{"compound": "dicobalt diphosphate", "space_group": "P-1, #2", "method": "r2SCAN+U", "gap slope with pressure [meV/GPa]": -5.2, "calculated gap slope with log volume [eV]": 0.72, "calculated least direct gap slope with log volume [eV]": 0.51, "log moment slope with log volume": 0.05, "hydrostatic bulk modulus [GPa]": 138}
{"compound": "LiTCB", "space_group": "P-43m, #215", "method": "r²SCAN", "gap slope with pressure [meV/GPa]": -28.4, "calculated gap slope with log volume [eV]": 0.86, "calculated least direct gap slope with log volume [eV]": 0.32, "hydrostatic bulk modulus [GPa]": 30.2}